r²SCAN gives TlNiUS₃ (#63) a unit-cell volume (Z = 4) of 559.0 Å³. r²SCAN predicts that Co₂Pt₉ (#12) has a unit-cell volume (Z = 2) of 324.1 Å³ and a volume per atom of 14.73 Å³. rev-vdW-DF2 predicts that TaNiAl2 (I4/mmm) has a unit-cell volume of 117.4 Å³, a number of atoms in the cell of 8 and a volume per atom of 14.67 Å³. HSE gives LaYTa2(PO4)4(SO4)2 (P1) a unit-cell volume of 532.4 Å³ and a number of atoms in the cell of 34. MS-B86bl gives Ag₄Au₄Ge (#139) a unit-cell volume of 307.5 Å³, a number of formula units Z of 2 and a volume per atom of 17.08 Å³. r²SCAN predicts that zinc-blende MgTe has a unit-cell volume (8 atoms) of 270.3 Å³. rev-vdW-DF2 gives Al₂IBr (#12) a unit-cell volume (16 atoms) of 574.2 Å³. SevenNet-l3i5 (machine-learned potential) predicts that TaPd₃ (#194) has a unit-cell volume (Z = 2) of 125.5 Å³. r2SCAN+rVV10 predicts that Na2LiSb (F-43m) has a unit-cell volume (16 atoms) of 362.6 Å³ and a volume per atom of 22.66 Å³. GGA-PBEsol predicts that CoAu3 (Pm-3m) (remark: not the ground state) has a unit-cell volume (4 atoms) of 62.20 Å³. GGA-PBEsol gives MgCd₂Zn₂S₅ (#44) a unit-cell volume (20 atoms) of 439.2 Å³. rev-vdW-DF2 predicts that SnReS4 (P3m1) has a unit-cell volume (6 atoms) of 123.2 Å³. r²SCAN predicts that Au₂CuGa₂ (#42) has a unit-cell volume of 320.4 Å³ and a number of formula units Z of 4. r²SCAN gives RbK₂AgF₄ (#63) a unit-cell volume of 628.8 Å³, a number of formula units Z of 4 and a volume per atom of 19.65 Å³. r²SCAN gives Ba2Ti2Fe2As4O (I4/mmm) a unit-cell volume (Z = 2) of 454.7 Å³. r2SCAN+rVV10 predicts that Ti₂Co₃NiGe₄ (#21) has a unit-cell volume (20 atoms) of 271.9 Å³.